SrSbSe₃ [R-3]
functional: PBE+D3
volume of the conventional unit cell (hexagonal axes): 974.7 Å³
number of formula units Z: 6

Cr₃B₄ [Immm]
functional: MS2
volume of the conventional unit cell (14 atoms): 112.6 Å³

Ni₂AuPtSi₂ [P3m1]
functional: AM05
volume of the conventional unit cell (Z = 1): 81.57 Å³

zinc-blende GeSi [F-43m]
functional: DFT-HSE06
volume of the conventional unit cell: 171.0 Å³
number of atoms in the cell: 8

Sc₄PAsBi₂ [P2/m]
functional: DFT-PBEsol
volume of the conventional unit cell (8 atoms): 178.1 Å³

BaCaCu2Ga2 [P-3m1]
functional: DFT-PBEsol
volume of the conventional unit cell: 133.6 Å³
number of atoms in the cell: 6

CuCs₃O₂ [P4₂/mnm]
functional: DFT-r2SCAN
volume of the conventional unit cell (Z = 2): 332.4 Å³
volume per atom: 27.70 Å³

In2PSb [R3m]
functional: MACE-MPA-0 (machine-learned potential)
volume of the conventional unit cell (hexagonal axes, 12 atoms): 374.4 Å³

ZrSe₂O₈ [Pnma]
functional: DFT-r2SCAN
volume of the conventional unit cell: 579.0 Å³
number of atoms in the cell: 44
volume per atom: 13.16 Å³

In₂Mg₆Sr [P4/mmm]
functional: MACE-MPA-0 (machine-learned potential)
volume of the conventional unit cell (9 atoms): 233.9 Å³

Cd2ZnSe3 [Imm2]
functional: DFT-r2SCAN
volume of the conventional unit cell (Z = 2): 319.7 Å³

CsRb2InBr3Cl [Pm]
functional: DFT-HSE06
volume of the conventional unit cell (8 atoms): 336.0 Å³